Simulation summary

## Y2CoNiIn4 (Amm2, No. 38)
optB88-vdW results
remark: doubtful: it includes the strain energy of another functional's geometry
ΔE_mix vs. Cmcm YNiIn2 and Cmcm YCoIn2: -0.881 meV/atom